Task: estimate the r2SCAN+D3 result for scheelite SrWO4 [I41/a].
Answer: unit cell volume 347.5 Å³ and number of atoms in the cell 24

Q: What does PBEsol give for FeAl2 [Fddd]?
A: The unit-cell volume (Z = 8) is 301.5 Å³.

Task: estimate the r2SCAN result for α-ThSi2-type LaGe2.
Answer: unit cell volume (12 atoms) 289.6 Å³

Task: estimate the r2SCAN result for Cu2NiO4 [Pmma].
Answer: cell volume (Z = 2) 137.1 Å³

Q: What does PET-MAD-S 1.6+D3(BJ) (machine-learned potential) give for YBiSe2F2 [Pm]?
A: The conventional cell volume is 122.3 Å³, the number of formula units Z is 1 and the volume per atom is 20.38 Å³.

Task: estimate the r2SCAN result for Sc2Nb2F13 [P1].
Answer: unit cell volume 248.0 Å³ and number of atoms in the cell 17

Q: What does r2SCAN give for cubic GaP?
A: The volume of the conventional unit cell (Z = 4) is 162.0 Å³ and the volume per atom is 20.25 Å³.

Task: estimate the r2SCAN result for TiPdGeSi [Pmn21].
Answer: cell volume 121.2 Å³ and number of formula units Z 2

Q: What does GFN1-xTB (tight binding) give for WZrSe4 [P3m1] (remark: doubtful: it relaxed to a cell whose proportions differ from the given one's by over 8%)?
A: The unit cell volume (Z = 1) is 129.5 Å³.

Task: estimate the SevenNet-l3i5 (machine-learned potential) result for Zn4SSe2Te [R3m] (remark: doubtful: this method may have relaxed the cell to another structure than the given one).
Answer: unit-cell volume (hexagonal axes, 24 atoms) 539.4 Å³

Task: estimate the r2SCAN+rVV10 result for Cs4RaCl6 [R-3c].
Answer: unit cell volume (hexagonal axes, Z = 6) 2590 Å³

Q: What does r2SCAN give for RhMn3Ag2 [Amm2] (remark: not the ground state)?
A: The unit cell volume (Z = 2) is 189.2 Å³ and the volume per atom is 15.77 Å³.

Task: estimate the r2SCAN result for HfSi2GeO8 [Cmmm].
Answer: unit cell volume (Z = 2) 224.2 Å³ and volume per atom 9.340 Å³

Q: What does SevenNet-l3i5 (machine-learned potential) give for CoSnO3 [R32]?
A: The volume of the conventional unit cell (hexagonal axes, Z = 6) is 354.6 Å³ and the volume per atom is 11.82 Å³.

Task: estimate the MS-B86bl result for CaLaCuGa [F-43m].
Answer: unit cell volume 398.2 Å³ and number of formula units Z 4

Task: estimate the PBEsol result for Pb2NiN2 [I4/mmm].
Answer: unit cell volume (Z = 2) 167.4 Å³ and volume per atom 16.74 Å³